Computed values

- Ta5Fe in No. 123: MACE-MPA-0 (machine-learned potential) unit cell volume (6 atoms) 102.1 Å³
- Cu3WAs2 in P-4m2: DFT-r2SCAN unit cell volume (Z = 1) 88.03 Å³
- SrHgIn3 in No. 107: DFT-r2SCAN unit cell volume (Z = 2) 279.4 Å³, volume per atom 27.94 Å³
- HgInAsSe in R3m: DFT (LDA) unit cell volume (hexagonal axes) 331.2 Å³, number of atoms in the cell 12
- Cs5AgO2Te in No. 123: DFT-r2SCAN unit cell volume 355.2 Å³, number of formula units Z 1
- V3Re4Si in Pmmm: DFT-PBEsol unit cell volume 107.3 Å³, number of atoms in the cell 8
- rhombohedral Zn2GeO4: DFT-r2SCAN unit cell volume (hexagonal axes, Z = 18) 1673 Å³
- Sc2PtAl3 in R-3m: DFT-r2SCAN unit cell volume (hexagonal axes, Z = 3) 311.0 Å³
- bcc Ba: HSEsol unit cell volume 126.1 Å³, number of atoms in the cell 2, volume per atom 63.03 Å³
- ScGaAl2P4 in P4/mmm: DFT-r2SCAN unit cell volume (Z = 1) 136.3 Å³
- rocksalt NbC in No. 225: RPBE unit cell volume 91.43 Å³, number of atoms in the cell 8
- Sc2S3 in No. 70: DFT-r2SCAN unit cell volume 1708 Å³, number of atoms in the cell 80
- In2NP in No. 26: PBE+D4 unit cell volume 163.1 Å³, number of atoms in the cell 8, volume per atom 20.39 Å³
- t-Te: PW91 unit cell volume 103.7 Å³, number of atoms in the cell 3
- MoRh in No. 123: DFT-PBEsol unit cell volume 28.54 Å³, number of atoms in the cell 2, volume per atom 14.27 Å³
- MgBeZn2Te4 in No. 6: DFT-HSE06 unit cell volume (Z = 1) 226.2 Å³